Computed values

r2SCAN meta-GGA gives MgFeCu2 in P4/nmm a cell volume V of 213.9 Å³ and a number of atoms in the cell of 16.
HSE06 hybrid DFT gives CuInSbS4 in Imma a cell volume V of 597.0 Å³ and a number of atoms in the cell of 28.
MACE-MPA-0 (machine-learned potential) predicts that LaSnO2Br in I4mm has a cell volume V of 208.5 Å³ and a number of atoms in the cell of 10.
r2SCAN meta-GGA gives ScTi5N4 (scandium titanium nitride) in C2/m a cell volume V (Z = 2) of 233.2 Å³.
MACE-MPA-0 (machine-learned potential) predicts that TaO2 (tantalum oxide) in I4_1/a has a cell volume V (Z = 16) of 572.3 Å³.
PET-OMat-S (machine-learned potential) gives Pb3Ge2S5 in R-3m a cell volume V (hexagonal axes, 30 atoms) of 723.8 Å³.
DFT (PBEsol) predicts that Si2GeN4 in P1 has a cell volume V (28 atoms) of 311.6 Å³.
DFT (PBEsol) gives CaSn2S3 (calcium tin sulfide) in I4/mmm a cell volume V of 281.0 Å³, a number of atoms in the cell of 12 and a volume per atom of 23.42 Å³.
r2SCAN meta-GGA gives Rb2AuCuSe2 (rubidium gold copper selenide) in C2/m a cell volume V (Z = 2) of 412.3 Å³.
DFT (PBEsol) gives BiRu2AsO6 in R3 a cell volume V (hexagonal axes) of 346.4 Å³ and a number of atoms in the cell of 30.
PET-OMat-S (machine-learned potential) gives La3Hg3Sb4 (lanthanum mercury antimonide) in I-43d a cell volume V (40 atoms) of 1171 Å³.
r²SCAN+SOC gives LaRu2Ge2 in I4/mmm a cell volume V (Z = 2) of 188.2 Å³.
MACE-MPA-0 (machine-learned potential) gives HfSi4C5 in I-4 a cell volume V (20 atoms) of 232.1 Å³.
r2SCAN meta-GGA gives Sc7Pd2Te2 (scandium palladium telluride) in Imm2 a cell volume V (22 atoms) of 495.4 Å³.
HSE06 hybrid DFT gives the Mo-Pt compound MoPt in Amm2 a cell volume V (12 atoms) of 180.0 Å³.
DFT-LDA gives BaSnTe2 (barium tin telluride) in R-3m a cell volume V (hexagonal axes, Z = 3) of 432.1 Å³.
r2SCAN meta-GGA predicts that K2Cd3F8 (potassium cadmium fluoride) in R-3m has a cell volume V (hexagonal axes, 39 atoms) of 714.1 Å³ and a volume per atom of 18.31 Å³.
HSE06 hybrid DFT gives CsMgBr3 (cesium magnesium bromide) in P6_3/mmc a cell volume V (Z = 2) of 344.5 Å³ and a volume per atom of 34.45 Å³.
DFT (PBEsol) predicts that Pt2Ge3 (platinum germanide) in P-3m1 has a cell volume V (5 atoms) of 87.85 Å³.
r2SCAN meta-GGA gives CaC2 (calcium carbide) in I4/mmm a cell volume V of 95.58 Å³ and a number of atoms in the cell of 6.
PBE+U gives Mg4FeAlO7 in P63/mmc a cell volume V (26 atoms) of 294.1 Å³.
r2SCAN meta-GGA predicts that RuSi2Al6 in P-62m has a cell volume V (Z = 1) of 142.0 Å³.
r²SCAN+rVV10 predicts that SnS2 in P63/mmc has a cell volume V (Z = 2) of 136.2 Å³.
r²SCAN+rVV10 gives Cu2TeI5Br in P1 a cell volume V (9 atoms) of 304.1 Å³ and a volume per atom of 33.79 Å³.
DFT (PBEsol) gives NiAu2 in Cmcm (remark: doubtful: it relaxed to a cell whose proportions differ from the given one's by over 8%) a cell volume V (12 atoms) of 178.0 Å³.
DFT (PBEsol) gives the Co-Cu compound CoCu in P-6m2 a cell volume V of 21.84 Å³ and a number of formula units Z of 1.
DFT (PBEsol) predicts that the Co-In compound CoIn2 in Fddd has a cell volume V (Z = 16) of 848.5 Å³.
r²SCAN+rVV10 predicts that pyrophanite (MnTiO3) in R-3 has a cell volume V (hexagonal axes) of 319.5 Å³, a number of formula units Z of 6 and a volume per atom of 10.65 Å³.
DFT (PBEsol) gives Sr2Zn2Al in Immm a cell volume V of 254.6 Å³, a number of atoms in the cell of 10 and a volume per atom of 25.46 Å³.
DFT (PBE) predicts that Rb3AuTe2 (rubidium gold telluride) in R-3c has a cell volume V (hexagonal axes) of 1718 Å³ and a number of formula units Z of 6.
r2SCAN meta-GGA gives the W-Ta-Nb-Mo compound WTaNbMo3 in Cmm2 a cell volume V of 196.9 Å³ and a number of atoms in the cell of 12.
SevenNet-l3i5 (machine-learned potential) gives CaPb2Se3 (calcium lead selenide) in I4/mmm a cell volume V (Z = 2) of 348.3 Å³.